Calculated properties

At the r2SCAN level, ReB2-type MnB2 (P63/mmc) shows a unit cell volume (Z = 2) of 46.02 Å³.
At the r2SCAN level, tetragonal SrCa$_{3}$Ga$_{2}$ (P4mm, no. 99) shows a volume of the unit cell of 190.8 Å³ and a number of formula units Z of 1.
According to SCAN, orthorhombic CsTmZnTe$_{3}$ (Cmcm, no. 63) has a conventional cell volume (24 atoms) of 858.2 Å³.
At the PBEsol level, TiAl (Fd-3m) shows a cell volume V of 255.7 Å³, a number of formula units Z of 8 and a volume per atom of 15.98 Å³.
According to r²SCAN+D3(BJ), rhombohedral P$_{2}$SSe$_{2}$ (R-3m, no. 166) has a volume of the conventional unit cell (hexagonal axes) of 296.2 Å³ and a number of atoms in the cell of 15.
At the r²SCAN+rVV10 level, orthorhombic Al$_{5}$As$_{3}$S$_{3}$ (Pmm2, no. 25) shows a unit cell volume of 248.4 Å³ and a number of atoms in the cell of 11.
At the LDA level, hexagonal BaSe (P6$_{3}$/mmc, no. 194) shows a unit cell volume (4 atoms) of 135.5 Å³ and a volume per atom of 33.88 Å³.
At the SevenNet-0 (machine-learned potential) level, cubic BSb (F-43m, no. 216) shows a unit-cell volume (Z = 4) of 146.9 Å³ and a volume per atom of 18.37 Å³.